DFT results

DFT-PBEsol gives trigonal Cr5 Fe1 Se3 Te3 (P3m1, No. 156) (remark: another spin order may be lower) a net moment per formula unit of 17.79 μB.
DFT-PBE predicts that monoclinic Cr2 Na1 S4 (P2/m, No. 10) has a net moment per formula unit of 5.00 μB.
DFT-HSE06 gives trigonal Cd1 O6 Te1 Ti1 (P312, No. 149) a net moment per formula unit of 0.00 μB.
r2SCAN+rVV10 predicts that tetragonal N1 Ta1 W1 (P4/nmm, No. 129) has a magnetic moment per formula unit of 0.00 μB.
DFT-PBEsol gives tetragonal Cu2 Mg1 Ti1 (P4/mmm, No. 123) a total spin moment of 0.36 μB per formula unit.
r2SCAN+rVV10 predicts that tetragonal La16 Mg1 Pd15 Sb32 (I4̄2m, No. 121) has a total magnetic moment of 0.00 μB per formula unit.
DFT-r2SCAN gives cubic C1 Ge1 Mn3 (Pm3̄m, No. 221) a magnetic moment of 0.00 μB/formula unit.
DFT (LDA) gives FeGa2Te4 (P-42m) (remark: not the ground state) a net magnetic moment of 3.94 μB per formula unit.
DFT (LDA) predicts that monoclinic B1 H4 I3 Sr2 (Pm, No. 6) has a total moment μ_tot of 0.00 μB per formula unit.
DFT-r2SCAN gives orthorhombic Al1 Ga1 P2 (Pna2₁, No. 33) a net magnetic moment of 0.00 μB per formula unit.
DFT-r2SCAN gives monoclinic Au2 Hg7 Nb2 Pb5 S4 (Pm, No. 6) a net magnetic moment of 0.00 μB per formula unit.
DFT-HSE06 predicts that scheelite SrWO₄ has a total magnetic moment of 0.00 μB/formula unit.
DFT-r2SCAN predicts that Ge2Po3 (R-3m) has a total moment μ_tot of 0.00 μB per formula unit.
r2SCAN+rVV10 gives HP-Bi₂O₃ a total spin moment of 0.00 μB per formula unit.
AM05 gives B2 CoSi a total magnetic moment of 0.40 μB per formula unit.
DFT-r2SCAN predicts that EuCd2P2 (P-3m1) has a magnetic moment of 7.0 μB per formula unit.
DFT-r2SCAN predicts that tetragonal H6 Ni1 Sr2 (I4/mmm, No. 139) has a magnetic moment of 0.00 μB per formula unit.
r2SCAN+rVV10 gives Ba2SnRuO6 (P4/mmm) (remark: another spin order may be lower) a total spin moment of 2.24 μB/formula unit.
DFT-PBEsol predicts that monoclinic FeNbO₄ (P2/c, No. 13) (remark: other calculations of this phase find no net moment) has a total spin moment of 5.00 μB/formula unit.
DFT-HSE06 predicts that triclinic Al1 O4 W1 (P1̄, No. 2) has a magnetic moment per formula unit of 0.00 μB.
DFT (LDA) gives tetragonal Hf3 Po1 Te1 Ti1 (P4mm, No. 99) a magnetic moment of 0.00 μB/formula unit.
DFT-r2SCAN gives orthorhombic In1 Pt1 (Pnma, No. 62) a magnetic moment per formula unit of 0.00 μB.
DFT-r2SCAN gives Co3Ge2Sb (P6/mmm) a magnetic moment of 0.00 μB per formula unit.
DFT (LDA) predicts that CaIrO3 (Cmcm) (remark: doubtful) has a net moment per formula unit of 0.00 μB.
DFT-r2SCAN predicts that orthorhombic In24 O56 Pa1 V7 (Fmm2, No. 42) has a net moment per formula unit of 0.00 μB.
DFT-r2SCAN predicts that cubic Eu1 Hf1 O6 Ra1 Sn1 (F4̄3m, No. 216) has a total magnetic moment of 7.0 μB/formula unit.
DFT-HSE06 gives rhombohedral F6 Ir1 K1 (R3̄m, No. 166) (remark: another spin order may be lower) a net magnetic moment of 2.0 μB/formula unit.
DFT-PBE gives hexagonal B2 Li2 Zn1 (P6̄m2, No. 187) a net magnetic moment of 0.00 μB/formula unit.
DFT-r2SCAN predicts that rhombohedral Cu3 Te8 Zr3 (R3̄m, No. 166) has a magnetic moment per formula unit of 0.00 μB.
DFT-r2SCAN gives trigonal Cd1 Cu1 Na1 Se2 (P3m1, No. 156) a total spin moment of 0.00 μB per formula unit.
DFT-r2SCAN gives CrCo7 (Fm-3m) a total spin moment of 8.71 μB/formula unit.
DFT-PBEsol predicts that monoclinic Fe1 Ni1 Pd2 (P2/m, No. 10) (remark: another spin order may be lower) has a net magnetic moment of 4.33 μB/formula unit.